{"compound": "C16H16BrNO5", "space_group": "P21", "method": "r2SCAN+rVV10", "number of electrons in occupied 2p states per N atom": 3.3, "band center ε_2p − E_VBM of occupied N states [eV]": -4.52, "number of electrons in occupied 4p states per Br atom": 5.0, "band center ε_4p − E_VBM of occupied Br states [eV]": -2.98}
{"compound": "PaUSbN₂", "space_group": "I4mm", "method": "r²SCAN", "number of electrons in occupied 2p states per N atom": 3.6, "occupied N 2p band centre relative to E_F [eV]": -4.04}
{"compound": "rubidium lanthanum scandium sulfide Rb₂LaScS₄", "space_group": "P2/m", "method": "r2SCAN+rVV10", "number of electrons in occupied 4p states per Rb atom": 6.0, "band center ε_4p − E_VBM of occupied Rb states [eV]": -10.27, "number of electrons in occupied 5d states per La atom": 1.8, "number of electrons in occupied 4f states per La atom": 0.2, "band center ε_4f − E_VBM of occupied La states [eV]": -0.85, "number of electrons in occupied 3d states per Sc atom": 1.5}
{"compound": "titanium nickel germanide Ti₄NiGe₃", "space_group": "I4/mcm", "method": "r²SCAN", "number of electrons in occupied 3d states per Ti atom": 3.0, "occupied Ti 3d band centre relative to E_F [eV]": -1.85, "number of electrons in occupied 3d states per Ni atom": 8.9, "occupied Ni 3d band centre relative to E_F [eV]": -2.13, "number of electrons in occupied 4s states per Ge atom": 1.4, "occupied Ge 4s band centre relative to E_F [eV]": -9.45}
{"compound": "YBi₂O₄At", "space_group": "P4/mmm", "method": "r²SCAN", "number of electrons in occupied 2p states per O atom": 5.0, "band center ε_2p − E_VBM of occupied O states [eV]": -3.38, "number of electrons in occupied 6p states per At atom": 5.4, "band center ε_6p − E_VBM of occupied At states [eV]": -1.86}
{"compound": "calcium copper zinc silicide CaCuZnSi₂", "space_group": "I4̄m2", "method": "r²SCAN", "number of electrons in occupied 3d states per Cu atom": 9.7, "occupied Cu 3d band centre relative to E_F [eV]": -3.62, "number of electrons in occupied 3d states per Zn atom": 9.9, "occupied Zn 3d band centre relative to E_F [eV]": -7.97, "number of electrons in occupied 3p states per Si atom": 3.7, "occupied Si 3p band centre relative to E_F [eV]": -3.35}
{"compound": "Sr₂PtZn₃Sn₄ intermetallic", "space_group": "P4̄m2", "method": "r²SCAN", "number of electrons in occupied 5p states per Sn atom": 3.5, "occupied Sn 5p band centre relative to E_F [eV]": -2.88}
{"compound": "Y₆AgSi₂S₁₄", "space_group": "P1", "method": "r²SCAN", "number of electrons in occupied 4d states per Ag atom": 9.6, "band center ε_4d − E_VBM of occupied Ag states [eV]": -4.19, "number of electrons in occupied 4d states per Y atom": 1.7, "number of electrons in occupied 3p states per Si atom": 2.2, "number of electrons in occupied 3p states per S atom": 4.7, "band center ε_3p − E_VBM of occupied S states [eV]": -2.71}
{"compound": "rhodium palladium germanide Rh₂PdGe₂", "space_group": "P4/mbm", "method": "r²SCAN", "number of electrons in occupied 4p states per Ge atom": 2.6, "occupied Ge 4p band centre relative to E_F [eV]": -4.58}
{"compound": "BaIn₂ intermetallic", "space_group": "Imma", "method": "r²SCAN", "number of electrons in occupied 5p states per Ba atom": 5.9, "occupied Ba 5p band centre relative to E_F [eV]": -14.33, "number of electrons in occupied 5s states per In atom": 1.2, "occupied In 5s band centre relative to E_F [eV]": -5.73, "number of electrons in occupied 5p states per In atom": 2.5, "occupied In 5p band centre relative to E_F [eV]": -2.37}
{"compound": "CeNiZn₂ intermetallic", "space_group": "Cmcm", "method": "r²SCAN", "number of electrons in occupied 3d states per Zn atom": 9.9, "occupied Zn 3d band centre relative to E_F [eV]": -7.33}
{"compound": "potassium scandium tin chloride KScSn₂Cl₈", "space_group": "P1̄", "method": "r2SCAN+rVV10", "number of electrons in occupied 3p states per Cl atom": 5.5, "band center ε_3p − E_VBM of occupied Cl states [eV]": -2.16}
{"compound": "SrAu₂GaSn intermetallic", "space_group": "P4/nmm", "method": "r²SCAN", "number of electrons in occupied 5d states per Au atom": 9.6, "occupied Au 5d band centre relative to E_F [eV]": -5.05, "number of electrons in occupied 4s states per Ga atom": 1.5, "occupied Ga 4s band centre relative to E_F [eV]": -6.61, "number of electrons in occupied 4p states per Ga atom": 2.6, "occupied Ga 4p band centre relative to E_F [eV]": -3.06}
{"compound": "LaMgPt₂Zn₂ intermetallic", "space_group": "P3̄m1", "method": "r²SCAN", "number of electrons in occupied 5d states per La atom": 2.2, "occupied La 5d band centre relative to E_F [eV]": -2.63, "number of electrons in occupied 4f states per La atom": 0.2, "occupied La 4f band centre relative to E_F [eV]": -1.92, "number of electrons in occupied 5d states per Pt atom": 9.3, "occupied Pt 5d band centre relative to E_F [eV]": -3.35}
{"compound": "Nd₂Fe₂Si₂C", "space_group": "C2/m", "method": "r²SCAN", "number of electrons in occupied 5d states per Nd atom": 2.2, "number of electrons in occupied 3d states per Fe atom": 6.8, "occupied Fe 3d band centre relative to E_F [eV]": -2.43, "number of electrons in occupied 3p states per Si atom": 3.0, "occupied Si 3p band centre relative to E_F [eV]": -2.83, "number of electrons in occupied 2p states per C atom": 3.2}
{"compound": "La₂RhIr intermetallic", "space_group": "Amm2", "method": "r²SCAN", "number of electrons in occupied 5d states per Ir atom": 8.1, "occupied Ir 5d band centre relative to E_F [eV]": -2.04}